First-principles data

DFT-r2SCAN gives the (100) surface of TmVO4 [I41/amd] (ending in O over TmVO2) an outer atoms move out from slab middle (O) of -0.06 Å. DFT-r2SCAN predicts that the (1 0 0) facet of Pd2Si [P4/nmm] (outermost layer Pd2Si, subsurface Pd2Si) has an outer atoms move out from slab middle (Si) of -0.11 Å. DFT-r2SCAN predicts that the (110) surface of AgCuS [Pnma] (ending in Ag over Cu2S2) has an outer atoms move out from slab middle (Ag) of -0.50 Å. r²SCAN+rVV10 predicts that the (1 0 -1) facet of TiSe3 [P2_1/m] (outermost layer Se, subsurface 2 Se) has an outer atoms move out from slab middle (Se) of -0.05 Å.